DFT results

compound & symmetry & theory & result \\
\hline
triclinic C12H16ClN5O2S & #2 & r2SCAN+rVV10 & size of the Cl NMR quadrupolar coupling CQ 10.8 MHz; position of the highest-frequency peak in the chlorine NQR spectrum 5.40 MHz \\
orthorhombic CuLaSr & #51 & DFT (r2SCAN) & size of the La NMR quadrupolar coupling CQ 42.1 MHz; position of the highest-frequency peak in the lanthanum NQR spectrum 8.58 MHz; EFG Vzz (Cu) 5.09 ×10²¹ V/m²; electric field gradient asymmetry η at the copper nucleus 0.30; size of the Cu NMR quadrupolar coupling CQ 27.1 MHz; position of the highest-frequency peak in the copper NQR spectrum 13.7 MHz \\
orthorhombic Ba2Ga4Ni5 & #69 & DFT (r2SCAN) & size of the Ga NMR quadrupolar coupling CQ 28.8 MHz; position of the highest-frequency peak in the gallium NQR spectrum 14.7 MHz \\
NdTiGe & P4/nmm & DFT (r2SCAN) & size of the Ge NMR quadrupolar coupling CQ 10.9 MHz; position of the highest-frequency peak in the germanium NQR spectrum 1.82 MHz \\
CaLaGa4 & Immm & DFT (r2SCAN) & size of the La NMR quadrupolar coupling CQ 15.7 MHz; position of the highest-frequency peak in the lanthanum NQR spectrum 3.35 MHz; EFG Vzz (Ga) 3.17 ×10²¹ V/m²; electric field gradient asymmetry η at the gallium nucleus 0.01; size of the Ga NMR quadrupolar coupling CQ 13.1 MHz; position of the highest-frequency peak in the gallium NQR spectrum 6.54 MHz \\
monoclinic NaNpO6Sr2 & #14 & DFT (r2SCAN) & size of the Sr NMR quadrupolar coupling CQ 35.7 MHz; position of the highest-frequency peak in the strontium NQR spectrum 5.78 MHz; EFG Vzz (Np) -9.27 ×10²¹ V/m²; electric field gradient asymmetry η at the neptunium nucleus 0.64 \\
tetragonal FrNbS4Tl2 & #121 & r2SCAN+rVV10 & size of the Nb NMR quadrupolar coupling CQ 27.8 MHz; position of the highest-frequency peak in the niobium NQR spectrum 4.63 MHz; EFG Vzz (S) -2.42 ×10²¹ V/m²; electric field gradient asymmetry η at the sulfur nucleus 0.92; size of the S NMR quadrupolar coupling CQ 4.05 MHz; position of the highest-frequency peak in the sulfur NQR spectrum 2.30 MHz \\
La2Ni3ZnGe4 & P-4m2 & DFT (r2SCAN) & size of the Zn NMR quadrupolar coupling CQ 5.66 MHz; position of the highest-frequency peak in the zinc NQR spectrum 1.70 MHz \\
rhombohedral CrHf2V3 & #166 & DFT (r2SCAN) & size of the V NMR quadrupolar coupling CQ 1.69 MHz; position of the highest-frequency peak in the vanadium NQR spectrum 0.357 MHz; EFG Vzz (Cr) 0.41 ×10²¹ V/m²; electric field gradient asymmetry η at the chromium nucleus 0.00; size of the Cr NMR quadrupolar coupling CQ 1.50 MHz; position of the highest-frequency peak in the chromium NQR spectrum 0.748 MHz \\
orthorhombic GdLuS3 & #63 & DFT (r2SCAN) & size of the Lu NMR quadrupolar coupling CQ 594 MHz; position of the highest-frequency peak in the lutetium NQR spectrum 126 MHz \\
tetragonal Co2ScZr & #123 & DFT (r2SCAN) & size of the Zr NMR quadrupolar coupling CQ 3.23 MHz; position of the highest-frequency peak in the zirconium NQR spectrum 0.969 MHz; EFG Vzz (Co) -0.44 ×10²¹ V/m²; electric field gradient asymmetry η at the cobalt nucleus 0.33; size of the Co NMR quadrupolar coupling CQ 4.51 MHz; position of the highest-frequency peak in the cobalt NQR spectrum 0.955 MHz \\
tetragonal Al8Ni4Sc & #139 & DFT (r2SCAN) & size of the Ni NMR quadrupolar coupling CQ 13.1 MHz; position of the highest-frequency peak in the nickel NQR spectrum 6.61 MHz \\
monoclinic C7H7NO6Zn & #15 & r2SCAN+rVV10 & size of the Zn NMR quadrupolar coupling CQ 18.0 MHz; position of the highest-frequency peak in the zinc NQR spectrum 5.01 MHz \\
tetragonal Ca2Ge4MgPt3 & #115 & DFT (r2SCAN) & size of the Mg NMR quadrupolar coupling CQ 0.534 MHz; position of the highest-frequency peak in the magnesium NQR spectrum 0.160 MHz \\
triclinic CaCrO7P2 & #2 & r2SCAN+U & size of the Cr NMR quadrupolar coupling CQ 4.83 MHz; position of the highest-frequency peak in the chromium NQR spectrum 2.54 MHz \\
tetragonal F6KNb & #132 & DFT (r2SCAN) & size of the Nb NMR quadrupolar coupling CQ 12.6 MHz; position of the highest-frequency peak in the niobium NQR spectrum 2.02 MHz \\
orthorhombic CaGaMgPt & #38 & DFT (r2SCAN) & size of the Ga NMR quadrupolar coupling CQ 11.0 MHz; position of the highest-frequency peak in the gallium NQR spectrum 5.67 MHz \\
rhombohedral Al2Pd2Ti3 & #166 & DFT (r2SCAN) & size of the Al NMR quadrupolar coupling CQ 6.68 MHz; position of the highest-frequency peak in the aluminum NQR spectrum 2.00 MHz \\
tetragonal CaIrLa2Sr & #123 & DFT (r2SCAN) & size of the Ca NMR quadrupolar coupling CQ 6.21 MHz; position of the highest-frequency peak in the calcium NQR spectrum 1.33 MHz \\
orthorhombic BiCsRbTl & #44 & r2SCAN+rVV10 & size of the Bi NMR quadrupolar coupling CQ 60.9 MHz; position of the highest-frequency peak in the bismuth NQR spectrum 10.1 MHz \\
tetragonal MgPd3Zn2 & #123 & DFT (r2SCAN) & size of the Zn NMR quadrupolar coupling CQ 4.98 MHz; position of the highest-frequency peak in the zinc NQR spectrum 1.50 MHz \\
TiIn & Pmma & DFT (r2SCAN) & size of the In NMR quadrupolar coupling CQ 94.9 MHz; position of the highest-frequency peak in the indium NQR spectrum 15.3 MHz \\
LaFe4Al & Cmmm & DFT (r2SCAN) & size of the Al NMR quadrupolar coupling CQ 6.16 MHz; position of the highest-frequency peak in the aluminum NQR spectrum 1.82 MHz \\
tetragonal AlCo4Fe3 & #123 & DFT (r2SCAN) & size of the Al NMR quadrupolar coupling CQ 0.205 MHz; position of the highest-frequency peak in the aluminum NQR spectrum 0.062 MHz \\
DyCo2Ge2 & I4/mmm & DFT (r2SCAN) & size of the Ge NMR quadrupolar coupling CQ 37.4 MHz; position of the highest-frequency peak in the germanium NQR spectrum 6.23 MHz \\
RbLiUS3 & Cmcm & r2SCAN+rVV10 & size of the Li NMR quadrupolar coupling CQ 0.053 MHz; position of the highest-frequency peak in the lithium NQR spectrum 0.030 MHz \\
tetragonal Br4Cl2Fr2Nb & #139 & r2SCAN+rVV10 & size of the Cl NMR quadrupolar coupling CQ 11.3 MHz; position of the highest-frequency peak in the chlorine NQR spectrum 5.65 MHz \\
TaCrP & P-62m & DFT (r2SCAN) & size of the Cr NMR quadrupolar coupling CQ 3.65 MHz; position of the highest-frequency peak in the chromium NQR spectrum 1.85 MHz \\
orthorhombic CrCsF6Sr & #74 & r2SCAN+U & size of the Sr NMR quadrupolar coupling CQ 64.9 MHz; position of the highest-frequency peak in the strontium NQR spectrum 10.2 MHz; EFG Vzz (Cr) 5.63 ×10²¹ V/m²; electric field gradient asymmetry η at the chromium nucleus 0.01; size of the Cr NMR quadrupolar coupling CQ 20.4 MHz; position of the highest-frequency peak in the chromium NQR spectrum 10.2 MHz \\
CuGaO2 & I-42d & DFT (r2SCAN) & size of the Ga NMR quadrupolar coupling CQ 5.48 MHz; position of the highest-frequency peak in the gallium NQR spectrum 2.74 MHz; EFG Vzz (O) 4.31 ×10²¹ V/m²; electric field gradient asymmetry η at the oxygen nucleus 0.95; size of the O NMR quadrupolar coupling CQ 2.67 MHz; position of the highest-frequency peak in the oxygen NQR spectrum 0.711 MHz \\
orthorhombic GaRu3Ta2 & #65 & DFT (r2SCAN) & size of the Ga NMR quadrupolar coupling CQ 12.5 MHz; position of the highest-frequency peak in the gallium NQR spectrum 6.37 MHz \\
BaSr2OsO6(O2) & P2/m & DFT (r2SCAN) & size of the Sr NMR quadrupolar coupling CQ 18.8 MHz; position of the highest-frequency peak in the strontium NQR spectrum 3.06 MHz \\